Computed values

Task: estimate the r2SCAN+D3(BJ) result for Bi4SOSe2Cl4 in #8 (under uniaxial strain of +1.5% in the [001] direction).
Answer: volume 27 Å³/atom

Task: estimate the DFT-r2SCAN result for KBS2O8 in #130.
Answer: highest polar LO phonon frequency 1421 cm^-1

Q: What does r2SCAN+rVV10 give for non-crystalline HfO2-Al2O3 (27.4 mol% Al2O3, balance HfO2) (remark: a learned potential made the glass)?
A: The harmonic specific heat at 100 K is 0.128 J/g·K, the harmonic specific heat at 150 K is 0.202 J/g·K, the harmonic specific heat at 200 K is 0.264 J/g·K, the harmonic specific heat at 250 K is 0.312 J/g·K, the harmonic specific heat at 300 K is 0.349 J/g·K and the harmonic specific heat at 400 K is 0.398 J/g·K.

Q: What does r2SCAN with HSE06 band edges give for a fluorine dopant on a sulfur site in AgPbAsS3 in #14 (4e site, x = 0.28, y = 0.05, z = 0.16, in the growth limit that most favours the defect) (remark: further charges may be stable)?
A: The formation energy E_f of the defect with charge +1 for a Fermi level at the top of the valence band is -0.15 eV, the formation energy E_f of the defect with charge 0 for a Fermi level at the top of the valence band is 1.08 eV and the formation energy E_f of the defect with charge -1 for a Fermi level at the top of the valence band is 2.26 eV.

Q: What does r2SCAN+rVV10 give for Sr3In2Bi3 in #63?
A: The bare plasma frequency ωpl is 1.69 eV, the rms electron group velocity at EF is 4.05 ×10⁵ m/s, the figure of merit ρ0λ is 75.2 ×10⁻¹⁶ Ω m², the minimum plasma frequency is 1.00 eV, the largest principal value of ωp is 2.15 eV and the ρλ product along the best axis is 46.9 ×10⁻¹⁶ Ω m².

Q: What does DFT-r2SCAN give for BaAg2Zn3 in #191?
A: The free-carrier plasma energy without interband screening is 5.56 eV, the lowest unscreened intraband plasma energy over electric-field directions is 4.82 eV, the lowest plasmon excitation energy is 9.32 eV, the −ε1/ε2 at 633 nm is 0.93, the solar absorptance of an opaque sample is 26 % and the visible light transmittance of a 10 nm film is 29 %.

Q: What does DFT-r2SCAN give for Zr12AuIn3 in #123?
A: The E_f is -0.3 eV/atom.

Task: estimate the DFT-r2SCAN result for HfZnAl2 in #123.
Answer: bulk modulus K 116 GPa

Task: estimate the DFT-r2SCAN result for NiAlCrO4 in P41.
Answer: TCW -224 K and total magnon bandwidth W_mag 70 meV

Task: estimate the DFT-r2SCAN result for V4GeC2 in Cmcm.
Answer: free-carrier plasma energy without interband screening 2.78 eV, lowest unscreened intraband plasma energy over electric-field directions 2.52 eV, lowest plasmon excitation energy 22.34 eV, −ε1/ε2 at 633 nm 0.07, solar absorptance of an opaque sample 43 % and visible light transmittance of a 10 nm film 24 %

Q: What does DFT-r2SCAN give for Cr2Pd9Te in #123?
A: The bulk modulus K is 159 GPa.

Q: What does DFT-r2SCAN give for Sc4Ni5Zn in #123?
A: The Vzz at the Zn nucleus is 0.50 ×10²¹ V/m², the Zn-site field-gradient asymmetry parameter is 0.00, the magnitude of the Zn quadrupole coupling constant is 1.48 MHz and the maximum zinc nuclear quadrupole resonance (NQR) frequency is 0.443 MHz.

Task: estimate the r2SCAN+rVV10 result for KCaRuCl6 in #163.
Answer: energy above the ground-state hull 50 meV per atom, E_coh 3.75 eV/atom and mass density 2.60 g cm⁻³

Q: What does r2SCAN+rVV10 shifted to the HSE06 gap give for C13H15NO6 in P-1?
A: The index of refraction at 589 nm along a principal axis tilted 20° from b is 1.52, the refractive index at 41° from [001] at a wavelength of 589 nm is 1.76 and the 589 nm refractive index along an indicatrix axis inclined at 49° to a is 1.86.

Task: estimate the DFT-r2SCAN result for Sc2Se3 (scandium(III) selenide) in #148 (remark: without LO-TO splitting).
Answer: ω_max(Γ) 312 cm^-1

Q: What does DFT-r2SCAN give for CuZnP in #160?
A: The imaginary dielectric function ε2 (interband only) at 0.5 eV is 0.43, the imaginary dielectric function ε2 (interband only) at 0.75 eV is 0.85, the imaginary dielectric function ε2 (interband only) at 1 eV is 1.4, the imaginary dielectric function ε2 (interband only) at 1.25 eV is 4.1, the imaginary dielectric function ε2 (interband only) at 1.5 eV is 4.7 and the imaginary dielectric function ε2 (interband only) at 2 eV is 4.6.

Q: What does DFT-r2SCAN give for BiGaV2O8 in P-3m1?
A: The Bi 6s electron count per atom (filled states) is 1.8, the barycentre of the filled part of the Bi 6s band referenced to the valence band edge Ev is -8.29 eV, the Bi 6p electron count per atom (filled states) is 1.1, the barycentre of the filled part of the Bi 6p band referenced to the valence band edge Ev is -3.77 eV, the Ga 4s electron count per atom (filled states) is 0.4 and the barycentre of the filled part of the Ga 4s band referenced to the valence band edge Ev is -6.35 eV.

Q: What does DFT-HSE06 give for Cu2InF6 in #12?
A: The calculated single-spin-channel band gap is 3.40 eV.

Task: estimate the optB88-vdW result for MgZn2O3 in #156 (+3% (0001) biaxial strain).
Answer: strain energy 15.30 meV per atom and average in-plane normal stress (+ tensile, − compressive) 6.493 GPa

Task: estimate the DFT-HSE06 result for Sr3Be3SbAs2H3 in #146.
Answer: volume 17 Å³/atom

Q: What does TASK give for a neutral aluminum-on-titanium antisite in TiAl7 in #225 (periodic cell with 32 atoms)?
A: The density of states within about 0.4 eV of the Fermi energy is 0.480 states/eV per atom.

Q: What does DFT-HSE06 give for GaSI in #58?
A: The calculated minimum vertical gap between the valence and conduction bands is 1.92 eV.

Q: What does DFT-r2SCAN give for Nb2CuAl3 in #212?
A: The volume is 15 Å³/atom.

Task: estimate the r2SCAN+rVV10 with HSE06 band edges result for a vacant sulfur site in La4Bi2S9 in #62 (Wyckoff 4c, x = 0.5, y = 0.25, z = 0.61, in the chemical potential limit that most favors the defect) (remark: further charges may be stable).
Answer: formation energy E_f of the defect with charge +2 for a Fermi level at the top of the valence band -0.82 eV, formation energy E_f of the defect with charge +1 for a Fermi level at the top of the valence band 0.44 eV and formation energy E_f of the defect with charge 0 for a Fermi level at the top of the valence band 1.44 eV